Computed values

r2SCAN, with a core hole gives Al2ZrTe4Br2 (P-3m1) (element: Te) a mean Te 3d5/2 BE (with core hole) of 573.13 eV and a site-to-site spread in Te 3d5/2 binding energy (max − min) of 1.73 eV.